First-principles data

With r2SCAN meta-GGA, we obtain for the sulfur-titanium pair (SO–TiHf) in monoclinic HfO₂ [P2₁/c] (remark: S_O–Ti_Hf(+6) may not be converged; the host may rearrange around S_O–Ti_Hf(+6)) a metastable ε(5+/6+) − E_v of 0.80 eV.